r²SCAN+U predicts that MoTaCa2O6 [#11] has a separation of the two highest valence bands in the VBM spin channel of 0.00 eV. r²SCAN predicts that RhAc2K2O7 [#167] has a separation of the two highest valence bands in the VBM spin channel of 0.00 eV. r²SCAN gives Li3La2CeS6 [C2/m] a separation of the two highest valence bands in the VBM spin channel of 1.89 eV and a magnitude of the VBM offset between spin channels of 1.86 eV. r²SCAN+rVV10 predicts that C17H15ClCuN2O2 [#2] has a separation of the two highest valence bands in the VBM spin channel of 0.19 eV.